Simulation summary

Calculations on Mg₁₄CdZnO₁₆ (No. 123) with HSE06 hybrid DFT yield a unit cell volume of 307.5 Å³, a number of formula units Z of 1 and a volume per atom of 9.610 Å³.

With HSE06+D3, we obtain for Ca₂MgAsI₃ (No. 156) a unit cell volume (7 atoms) of 226.5 Å³ and a volume per atom of 32.35 Å³.

With HSE06+D3(BJ), we obtain for ZrHfSe₂Te₂ (No. 10) a unit cell volume of 156.8 Å³, a number of atoms in the cell of 6 and a volume per atom of 26.13 Å³.

With r2SCAN+SOC, we obtain for Sc6TeS4 (C2/m) a unit cell volume of 438.7 Å³, a number of formula units Z of 2 and a volume per atom of 19.94 Å³.